YAl(BO3)2 [R-3], temperature: 300, mass of: Y, mass: 27.0 by Boltzmann equation in r2SCAN, with Y's mass set to 27 => off-diagonal share of the phonon thermal conductivity at 300 K from r2SCAN Boltzmann transport with one atomic species assigned a different mass 2.93 %, four-phonon contribution to the total scattering rate of heat-carrying phonons at 300 K with one element's mass modified (BTE, r2SCAN) 3.4 %, phonon mean free path at 50% cumulative lattice thermal conductivity at 300 K (BTE, r2SCAN, one element's mass changed) 38.4 nm, κ$_{ph}$,a (300 K, r2SCAN BTE, modified mass for one atomic species) 17.59 W m⁻¹ K⁻¹, r2SCAN lattice thermal conductivity κ$_{lat}$ in the b direction at 300 K from the Boltzmann transport equation with one element's mass altered 17.59 W m⁻¹ K⁻¹, r²SCAN Boltzmann transport lattice thermal conductivity κ$_{lat}$ along c at 300 K with an artificial mass for one element 13.61 W m⁻¹ K⁻¹
chalcopyrite CdSnP2 [I-42d], temperature: 300, mass of: P, mass: 74.9 by Boltzmann equation in r2SCAN, with P's mass set to 74.9 => off-diagonal share of the phonon thermal conductivity at 300 K from r2SCAN Boltzmann transport with one atomic species assigned a different mass 1.02 %, four-phonon contribution to the total scattering rate of heat-carrying phonons at 300 K with one element's mass modified (BTE, r2SCAN) 11.8 %, phonon mean free path at 50% cumulative lattice thermal conductivity at 300 K (BTE, r2SCAN, one element's mass changed) 343.2 nm, κ$_{ph}$,a (300 K, r2SCAN BTE, modified mass for one atomic species) 12.32 W m⁻¹ K⁻¹, r2SCAN lattice thermal conductivity κ$_{lat}$ in the b direction at 300 K from the Boltzmann transport equation with one element's mass altered 12.32 W m⁻¹ K⁻¹, r²SCAN Boltzmann transport lattice thermal conductivity κ$_{lat}$ along c at 300 K with an artificial mass for one element 12.79 W m⁻¹ K⁻¹